{"compound": "Ni2PtGa", "space_group": "P4/mmm", "method": "r2SCAN with spin–orbit coupling", "orbital moment of Pt for c-axis magnetisation [μB]": 0.022, "m_orb(Pt) for M ∥ a [μB]": 0.038}
{"compound": "V2Zn3", "space_group": "#139", "method": "r2SCAN with spin–orbit coupling", "V orbital magnetic moment (spin quantization axis along [110]) [μB]": -0.026, "orbital moment of V for c-axis magnetisation [μB]": -0.022}
{"compound": "VMnB4", "space_group": "#191", "method": "r2SCAN with spin–orbit coupling", "orbital moment of V for c-axis magnetisation [μB]": -0.006, "m_orb(V) for M ∥ a [μB]": -0.002}
{"compound": "Ti2VPd", "space_group": "#123", "method": "r2SCAN with spin–orbit coupling", "V orbital magnetic moment (spin quantization axis along [1 −1 0]) [μB]": -0.013, "orbital moment of V for c-axis magnetisation [μB]": -0.014}
{"compound": "Ni2Pt8Au", "space_group": "#12", "method": "r2SCAN with spin–orbit coupling", "orbital magnetic moment of nickel with spins along the b axis [μB]": -0.008, "orbital magnetic moment of gold with spins along the b axis [μB]": 0.000, "orbital magnetic moment of nickel with spins along [0.08 0 1] [μB]": 0.005, "orbital magnetic moment of gold with spins along [0.08 0 1] [μB]": 0.004}
{"compound": "Rb2TcBr5Cl", "space_group": "#107", "method": "r2SCAN with spin–orbit coupling", "orbital moment of Cl for c-axis magnetisation [μB]": 0.000, "Cl orbital magnetic moment (spin quantization axis along [1 −1 0]) [μB]": 0.003}
{"compound": "TaNbFe", "space_group": "Ima2", "method": "r2SCAN with spin–orbit coupling", "orbital magnetic moment of iron with spins along the b axis [μB]": 0.043, "orbital moment of Fe for c-axis magnetisation [μB]": 0.042}
{"compound": "L12 Pd3Au", "method": "r2SCAN with spin–orbit coupling", "m_orb(Pd) for M ∥ a [μB]": 0.027}
{"compound": "Cu(SO4)2", "space_group": "#12", "method": "r2SCAN with spin–orbit coupling", "orbital magnetic moment of copper with spins along [−0.39 0 1] [μB]": 0.007, "orbital magnetic moment of copper with spins along the b axis [μB]": 0.044}
{"compound": "Nb2MnPd", "space_group": "#123", "method": "r2SCAN with spin–orbit coupling", "orbital moment of Nb for c-axis magnetisation [μB]": 0.003, "m_orb(Nb) for M ∥ a [μB]": 0.000}
{"compound": "BaFeRhAs2", "space_group": "#119", "method": "r2SCAN with spin–orbit coupling", "Fe orbital magnetic moment (spin quantization axis along [110]) [μB]": 0.073, "Rh orbital magnetic moment (spin quantization axis along [110]) [μB]": 0.012}
{"compound": "VCrMnIr", "space_group": "#216", "method": "r2SCAN with spin–orbit coupling", "m_orb(V) for M ∥ a [μB]": 0.012, "m_orb(Cr) for M ∥ a [μB]": 0.023, "m_orb(Mn) for M ∥ a [μB]": 0.032, "m_orb(Ir) for M ∥ a [μB]": -0.029}
{"compound": "Ca2MnPt3", "space_group": "#166", "method": "r2SCAN with spin–orbit coupling", "m_orb(Mn) for M ∥ a [μB]": 0.029}
{"compound": "Sc2Co2Ni15", "space_group": "#166", "method": "r2SCAN with spin–orbit coupling", "orbital moment of Co for c-axis magnetisation [μB]": 0.072, "m_orb(Co) for M ∥ a [μB]": 0.075}
{"compound": "ZrTi2Fe", "space_group": "#123", "method": "r2SCAN with spin–orbit coupling", "orbital moment of Zr for c-axis magnetisation [μB]": -0.002, "orbital moment of Ti for c-axis magnetisation [μB]": -0.010, "m_orb(Zr) for M ∥ a [μB]": -0.002}
{"compound": "Ti4VCo5", "space_group": "#123", "method": "r2SCAN with spin–orbit coupling", "m_orb(V) for M ∥ a [μB]": -0.002}
{"compound": "V2Mn3Ga", "space_group": "Cmmm", "method": "r2SCAN with spin–orbit coupling", "m_orb(V) for M ∥ a [μB]": -0.022, "orbital magnetic moment of vanadium with spins along the b axis [μB]": -0.022}
{"compound": "NiRuRhPt", "space_group": "#119", "method": "r2SCAN with spin–orbit coupling", "orbital magnetic moment of rhodium with spins along the b axis [μB]": 0.002, "orbital magnetic moment of platinum with spins along the b axis [μB]": 0.005}
{"compound": "TiFePtAl", "space_group": "#216", "method": "r2SCAN with spin–orbit coupling", "orbital moment of Pt for c-axis magnetisation [μB]": 0.023, "m_orb(Pt) for M ∥ a [μB]": 0.007}
{"compound": "TiNi4Pt3", "space_group": "I4/mmm", "method": "r2SCAN with spin–orbit coupling", "orbital moment of Ti for c-axis magnetisation [μB]": -0.004, "orbital moment of Ni for c-axis magnetisation [μB]": 0.005, "m_orb(Ti) for M ∥ a [μB]": -0.001, "m_orb(Ni) for M ∥ a [μB]": -0.004}
{"compound": "Fr2NaCrCl6", "space_group": "#225", "method": "r2SCAN with spin–orbit coupling", "orbital moment of Cr for c-axis magnetisation [μB]": -0.018, "m_orb(Cr) for M ∥ a [μB]": -0.018}
{"compound": "CrTiSnO6", "space_group": "#102", "method": "r2SCAN with spin–orbit coupling", "orbital moment of Cr for c-axis magnetisation [μB]": -0.030}
{"compound": "La2Co2GaC", "space_group": "Immm", "method": "r2SCAN with spin–orbit coupling", "orbital magnetic moment of cobalt with spins along the b axis [μB]": 0.043, "orbital moment of La for c-axis magnetisation [μB]": -0.001}
{"compound": "Fe2CoRh", "space_group": "#123", "method": "r2SCAN with spin–orbit coupling", "m_orb(Co) for M ∥ a [μB]": 0.062}
{"compound": "Mo2CoPt", "space_group": "#47", "method": "r2SCAN with spin–orbit coupling", "orbital moment of Co for c-axis magnetisation [μB]": 0.072, "orbital magnetic moment of cobalt with spins along the b axis [μB]": 0.045}
{"compound": "D019 trinickel aluminide", "method": "r2SCAN with spin–orbit coupling", "Ni orbital magnetic moment (spin quantization axis along [120]) [μB]": 0.020, "m_orb(Ni) for M ∥ a [μB]": 0.020}
{"compound": "TaNbVO6", "space_group": "P-31c", "method": "r2SCAN with spin–orbit coupling", "Ta orbital magnetic moment (spin quantization axis along [120]) [μB]": -0.003, "V orbital magnetic moment (spin quantization axis along [120]) [μB]": -0.031}
{"compound": "Sc2Hf3Fe2", "space_group": "#12", "method": "r2SCAN with spin–orbit coupling", "orbital magnetic moment of scandium with spins along [0.48 0 1] [μB]": -0.003, "orbital magnetic moment of scandium with spins along the b axis [μB]": -0.004}
{"compound": "MnNi2Ga2", "space_group": "P-3m1", "method": "r2SCAN with spin–orbit coupling", "orbital moment of Ni for c-axis magnetisation [μB]": 0.005, "m_orb(Ni) for M ∥ a [μB]": 0.006}
{"compound": "LaMnRuSi2", "space_group": "#119", "method": "r2SCAN with spin–orbit coupling", "m_orb(La) for M ∥ a [μB]": -0.001}
{"compound": "Rb2MnFeH6", "space_group": "#164", "method": "r2SCAN with spin–orbit coupling", "orbital moment of Mn for c-axis magnetisation [μB]": -0.005, "orbital moment of Fe for c-axis magnetisation [μB]": 0.005, "m_orb(Mn) for M ∥ a [μB]": 0.006, "m_orb(Fe) for M ∥ a [μB]": 0.009}
{"compound": "Mn2RuN", "space_group": "#160", "method": "r2SCAN with spin–orbit coupling", "orbital magnetic moment of nitrogen with spins along [1 0.50 −0.02] [μB]": -0.002}